Calculated properties

WC gives tetragonal Cu$_{2}$Co$_{2}$PtNi (P4/mmm) a unit cell volume of 69.66 Å³ and a number of formula units Z of 1.
DFT (PBEsol) predicts that tetragonal Th$_{2}$N$_{2}$S (I4/mmm) has a unit cell volume of 189.9 Å³ and a number of formula units Z of 2.